## half-Heusler LiBeAs
DFT-r2SCAN results
unit cell volume: 171.8 Å³
number of atoms in the cell: 12

## tetragonal YScPb in No. 139
DFT-PBE results
cell volume V: 330.2 Å³
number of atoms in the cell: 12